Mg7CuO8 (P4/mmm)
functional: HSE06
electron effective mass along the lightest direction: 0.81 m₀
electron effective mass along the heaviest direction: 6.5 m₀
electron density-of-states effective mass: 0.88 m₀
effective conduction band density of states (300 K): 2.1e+19 cm⁻³
hole effective mass mp*: 0.77 m₀
smallest principal hole effective mass: 0.51 m₀